Ni2PtGe4 in R-3m was studied in r²SCAN, where its spectral width of the indefinite-permittivity range equals 0.00 eV and its average imaginary part of the interband relative permittivity (800–2500 nm) equals 31.

Ga2Al2Sn intermetallic in P4/mbm was studied in r²SCAN, where its spectral width of the indefinite-permittivity range equals 0.00 eV and its average imaginary part of the interband relative permittivity (800–2500 nm) equals 112.

Within r²SCAN, Au2Al2Bi intermetallic in I4/mmm is found to have a spectral width of the indefinite-permittivity range of 0.00 eV and an average imaginary part of the interband relative permittivity (800–2500 nm) of 55.

ScZr3Sb2 in I4mm was studied in r²SCAN, where its spectral width of the indefinite-permittivity range equals 0.00 eV and its average imaginary part of the interband relative permittivity (800–2500 nm) equals 30.